DFT results

When Sb2Se3 in Pnma is calculated with PET-MAD-S 1.6+D3(BJ) (machine-learned potential), the cell volume is 557.5 Å³ and the number of formula units Z is 4.